Computed values

At the PBEsol level, Ni3PdB2 (No. 6) shows a cell volume of 59.67 Å³, a number of formula units Z of 1 and a volume per atom of 9.945 Å³.
At the PBEsol level, Sr2SbNbO6 (No. 25) shows a cell volume of 159.3 Å³ and a number of formula units Z of 1.
At the SevenNet-0 (machine-learned potential) level, SrMn7O12 (No. 204) shows a cell volume (Z = 2) of 428.6 Å³.
According to HISS, PtZn3 (No. 123) has a cell volume of 58.49 Å³ and a number of formula units Z of 1.
At the r²SCAN level, NbN (Fm-3m) shows a cell volume (8 atoms) of 85.80 Å³.
According to MACE-MPA-0 (machine-learned potential), Sr2TiRuO6 (No. 225) has a cell volume of 499.8 Å³ and a number of atoms in the cell of 40.
At the r²SCAN level, Ge2SnC2 (No. 12) shows a cell volume of 297.2 Å³ and a number of formula units Z of 4.
According to r²SCAN, URuSb (No. 189) has a cell volume (Z = 3) of 190.1 Å³.